Computed values

YP2 (space group P2_1/c, #14) by r²SCAN => principal EFG component V_zz at the Y site -4.80 ×10²¹ V/m², asymmetry parameter of the electric field gradient at Y 0.59
CdPb2I6 (space group P-31m, #162) by r2SCAN+rVV10 => convex hull distance ΔE_hull 11 meV per atom, cohesive energy (E_coh) 2.52 eV/atom, volumetric mass density 5.85 g/cm^3, SOC-corrected formation energy -0.651 eV/atom
Zn3Fe2Zr3 (space group P-62m, #189) by r²SCAN => mean Bader effective charge Q_B of Zr 1.34 e, mean Bader effective charge Q_B of Fe -1.07 e, mean Bader effective charge Q_B of Zn -0.63 e
MoYbSr2O6 (space group P2_1/c, #14) by r2SCAN+U => minimum Mo–O interatomic distance 1.93 Å, minimum Yb–O interatomic distance 2.19 Å, minimum Sr–O interatomic distance 2.51 Å
Ta5HfC6 (space group C2/m, #12) by r²SCAN => mean Hf Bader volume 10.4 Å³, mean Ta Bader volume 10.8 Å³, mean C Bader volume 11.8 Å³
CsOH·3H2O (space group P2_1/c, #14), Sr dopant on a Cs site, at the defect's most favorable μ limit by r2SCAN+rVV10 with HSE06 band edges => defect formation enthalpy with the Fermi energy at midgap 1.21 eV
PmCeO2I2 (space group P4mm, #99) by r2SCAN+rVV10 => electron density-of-states effective mass 2.1 m₀, electron effective density of states (Nc) at 300 K 7.5e+19 cm^-3, ΔE to next CB (same spin) 0.26 eV, energy distance to the bottom of the conduction band of opposite spin 0.60 eV, effective mass of holes 30 m₀, m_dh* 11 m₀
Sn3PtMg4 (space group P4/mmm, #123) by r²SCAN => imaginary part of the interband dielectric function at 3 eV 9.0, imaginary part of the interband dielectric function at 5 eV 3.0
Y4GeN3 (space group P6_3/mmc, #194) by r²SCAN => cell volume per atom 16.9 Å^3/atom
InCuMg2 (space group I4/mmm, #139) by r²SCAN => volume-normalised absorption cross-section of a small spherical particle in water over 400–700 nm 11 μm²/μm³, volume-normalised absorption cross-section of a small spherical particle in water over 700–1350 nm 2.0 μm²/μm³
K3CsH4 (space group I4/mmm, #139) by r²SCAN => lowest optical-branch frequency at the BZ center (negative for an imaginary mode) 54.97 cm^-1, average high-frequency dielectric constant 2.672, isotropically averaged refractive index n(λ → ∞) 1.635, birefringence (n_e − n_o) -0.008
C6H24B2CrN2 (space group C2/c) by r2SCAN+rVV10 => electron density-of-states effective mass 9.6 m₀, electron effective density of states (Nc) at 300 K 7.5e+20 cm^-3, ΔE to next CB (same spin) 0.69 eV, m_dh* 21 m₀, N_v at 300 K 2.4e+21 cm^-3, energy separation to the next valence band of the same spin 0.43 eV
ZnCaPI (space group R-3m, #166) by r2SCAN+rVV10 shifted to the HSE06 gap => calculated absorption edge offset above E_g 0.65 eV, direct optical absorption onset E_onset at 10 μm⁻¹ 3.27 eV, direct optical absorption coefficient α at λ = 589 nm 0.017 per μm, theoretical maximum power conversion efficiency of a 0.5 μm thick solar cell from direct absorption 8.3 %
CuAlTeSe (space group I212121), (011) surface, ending in Te over Al, from the bulk band edges by HSE => E_vac − E_CBM 3.75 eV
InScY2N4 (space group Cmmm, #65), +1.2% biaxial strain parallel to (001) by HSE => calculated band gap E_g 1.84 eV
3R-CuYO2, ε_biax = +3% in the (0001) plane, all other strains zero by r²SCAN (remark: doubtful) => hole effective mass (harmonic mean over directions) 2.897 m₀